Calculated properties

1. Ba3In3Ge2SbO14 (space group P321): SevenNet-l3i5+D3(BJ) (machine-learned potential) bulk modulus 82 GPa
2. TiMnCo2Pt2Al2 (space group P-4m2): DFT (r2SCAN) bulk modulus 181 GPa
3. BaThSb2 (space group R-3m): DFT (r2SCAN) bulk modulus 48 GPa
4. Na6Zn(SO4)4·2H2O (space group P-1): DFT (r2SCAN) bulk modulus 44 GPa
5. Ti7WN8 (space group Fm-3m): DFT (PBEsol) bulk modulus 314 GPa
6. MgPd2Cu2 (space group C2/m): DFT (r2SCAN) bulk modulus 134 GPa
7. Mg3Hg2Be5F20 (space group Fddd): DFT (r2SCAN) bulk modulus 93 GPa
8. Sr2MgPd3Zn4 (space group P-4m2): DFT (r2SCAN) bulk modulus 67 GPa
9. Ta3NbW4 (space group Pmmm): DFT (PBEsol) bulk modulus 260 GPa
10. YCoIn4Ga (space group P4/mmm): DFT (r2SCAN) bulk modulus 79 GPa
11. CsRbCu4As2 (space group Pmm2): MACE-MPA-0 (machine-learned potential) bulk modulus 36 GPa
12. Ba2RhTaO6 (space group Fm-3m): DFT (r2SCAN) bulk modulus 178 GPa
13. Ba2Mn4Pb3Ge (space group Amm2): MACE-MPA-0 (machine-learned potential) (remark: not the ground state) bulk modulus 41 GPa
14. Ti6C2O (space group P42/mnm): DFT (r2SCAN) bulk modulus 196 GPa
15. NiSc2SnO6 (space group R3): r2SCAN+U bulk modulus 184 GPa
16. Sr2NiIr3Ge4 (space group P-4m2): DFT (r2SCAN) bulk modulus 125 GPa